Calculations on zinc substituting for niobium in monoclinic KNbO3 (potassium niobium oxide) (Pm, no. 6) (1 in 8) with DFT-PBEsol yield a substitution energy of 10.31 eV.
With r2SCAN+SOC, we obtain for orthorhombic BaMg5Si3 (barium magnesium silicide) (Cmcm, no. 63) (remark: The undoped crystal's own electrons and holes change the coefficient by 10 μV/K or more up to 10¹⁹ per cm³ at 300 K, up to 10²⁰ at 600 K and up to 10²⁰ at 900 K, and the second set's often at heavier doping and lower temperature too. Those values, of which some even have their sign reversed, hang on the overlap, and on giving electrons and holes the same relaxation time. r2SCAN can close a real gap. HSE06 gives these bands a gap of 0.07 eV) a thermopower S (undoped, c direction, 300 K) of -55 uV/K, a thermopower S (undoped, c direction, 600 K) of -36 uV/K and a thermopower S (undoped, c direction, 900 K) of -16 uV/K.
Calculations on triclinic MgFeP2O7 (P-1, no. 2) with r2SCAN+U yield a calculated electronic band gap of 3.59 eV.
With DFT-r2SCAN, we obtain for Ca2Ga2Al (C2/m) a C46 of 6.0 GPa.
Calculations on boron diffusing interstitially in β-MoB2 (R-3m, no. 166) (path: the easiest) with r2SCAN on a learned potential's paths yield a migration barrier of 1.44 eV.
With r2SCAN with HSE06 band edges, we obtain for nitrogen substituting for oxygen in rhombohedral CaY2ZrO6 (calcium yttrium zirconium oxide) (R3, no. 146) (site 9b at 0.01 0.37 0.78) a ZPL (e⁻ capture at q = 0) of 3.89 eV.
Calculations on cubic Y-Ag-Au compound YAgAu2 (Fm-3m, no. 225) with DFT-r2SCAN yield a N(EF) with SOC of 0.44 per eV per atom.
Calculations on tetragonal CsMgAs (cesium magnesium arsenide) (P4/nmm, no. 129) with PET-OMAD-S (machine-learned potential) yield an elastic constant C44 of 12.02 GPa, an isotropic Poisson ratio (VRH) of 0.214, a vL (polycrystal) of 3.152 km/s, a vt (polycrystal) of 1.901 km/s and a Debye characteristic temperature from elastic data of 201.5 K.